Calculated properties

Q: What does OFR2 give for B19 TiPt in Pmma?
A: The spin moment of Ti is 0.00 μB.